At the DFT-PBEsol level, Li2CdIn (Fm-3m) shows a mass per unit volume of 5.610 g/cc, an avg. NN distance r_NN of 2.851 Å, a cell length a of 6.585 Å and a mean distance d_avg of the 8 nearest atoms from the In site of 2.851 Å.
According to r²SCAN+rVV10, LaRuF₇ (No. 14) has a mass per unit volume of 4.52 g/cc, an energy relative to the most stable decomposition products of 8 meV atom⁻¹ and an E_coh of 5.00 eV atom⁻¹.
According to DFT-r2SCAN, SrAl3B (Pmmm) has a mass per unit volume of 3.04 g/cc, an energy relative to the most stable decomposition products of 26 meV atom⁻¹, an E_coh of 4.05 eV atom⁻¹ and a total density of states (TDOS) at E_F of 0.26 per eV per atom.
At the r²SCAN+rVV10 level, glassy Zr–Hf–Al–Y–O (12.8 at.% Zr, 9.3 at.% Hf, 8.2 at.% Al, 5.3 at.% Y and 64.4 at.% O) (remark: a learned potential made the glass) shows a mass density ρ_m of 6.008 g/cc, an elastic modulus (E) of 132 GPa, an average coordination number of the cations of 5.92, an avg. bond length of 2.089 Å and a formation energy of -3.61 eV atom⁻¹.
When Cu2O (Pn-3m) is measured, the cohesive energy is 1094.4 kJ/mol (standard enthalpy of atomisation at 298 K). When Cu2O (cubic, Pn-3m) is measured, the density is 6 g/cm³. According to DFT-r2SCAN, cuprous oxide (No. 227) has a mass per unit volume of 3.24 g/cc and an E_coh of 3.82 eV atom⁻¹.
According to a learned potential, glassy Si–La–Al–O (21.7 at.% Si, 8.2 at.% La, 5.7 at.% Al and 64.3 at.% O) has a ρ_mass of 3.303 g/cc, an atomic density of 67.80 atoms/nm³ and an average coordination number of the cations of 4.684.
According to rev-vdW-DF2, NdCF (No. 12) has a mass per unit volume of 6.28 g/cc, an energy relative to the most stable decomposition products of 19 meV atom⁻¹ and a total density of states (TDOS) at E_F of 0.27 per eV per atom.
At the DFT-r2SCAN level, ZrMnSi (No. 189) shows a mass per unit volume of 5.92 g/cc, an energy relative to the most stable decomposition products of 10 meV atom⁻¹, an E_coh of 5.29 eV atom⁻¹ and a total density of states (TDOS) at E_F of 0.40 per eV per atom.
According to DFT-r2SCAN, RbCuHfSeS₂ (No. 63) has a mass per unit volume of 5.48 g/cc, an energy relative to the most stable decomposition products of 14 meV atom⁻¹ and an E_coh of 4.65 eV atom⁻¹.
At the DFT-r2SCAN level, Fe₇Al₁₂ (No. 2) shows a mass per unit volume of 4.61 g/cc.
At the DFT-r2SCAN level, VZn (No. 65) shows a mass per unit volume of 7.10 g/cc, an E_coh of 3.15 eV atom⁻¹ and a total density of states (TDOS) at E_F of 0.442 per eV per atom.
According to DFT-r2SCAN, melt-quenched amorphous CoFeP (atomic ratio Co:Fe:P = 85:5:10) (remark: a learned potential made the glass) has a mass density ρ_m of 8.457 g/cc, an average CN of 12.4, an avg. bond length of 2.501 Å and a formation energy of -0.00153 eV atom⁻¹.
According to DFT-r2SCAN, Sr₂ScZrO₆ (No. 12) has a mass per unit volume of 4.89 g/cc.
At the DFT-r2SCAN level, Sc₄Ag₂AuAl (No. 166) shows a mass per unit volume of 6.526 g/cc, an avg. NN distance r_NN of 2.886 Å, a cell length a of 4.810 Å, a c lattice constant of 23.60 Å and a mean distance d_avg of the 8 nearest atoms from the Au site of 2.913 Å.
At the DFT-r2SCAN level, CaPdO₃ (No. 63) shows a mass per unit volume of 5.76 g/cc, an energy relative to the most stable decomposition products of 8 meV atom⁻¹ and an E_coh of 4.62 eV atom⁻¹.
According to DFT-r2SCAN, Zr7N8 (Fm-3m) has a mass per unit volume of 6.56 g/cc, an energy relative to the most stable decomposition products of 22 meV atom⁻¹, an E_coh of 7.07 eV atom⁻¹ and a total density of states (TDOS) at E_F of 0.19 per eV per atom.